Hg7Cu [Fmmm] by WC (remark: doubtful: it relaxed to a cell whose proportions differ from the given one's by over 8%) => cell volume (Z = 4) 633.8 Å³
TiTa₄ [R-3m] by mBEEF => cell volume V (hexagonal axes) 257.1 Å³, number of formula units Z 3, volume per atom 17.14 Å³
MgZnO₂ [P3m1] by CHGNet 0.3.0 (machine-learned potential) => unit cell volume 98.73 Å³, number of formula units Z 2
EuBe3O4 [P-62c] by r2SCAN meta-GGA => volume of the conventional unit cell 161.4 Å³, number of formula units Z 2, volume per atom 10.09 Å³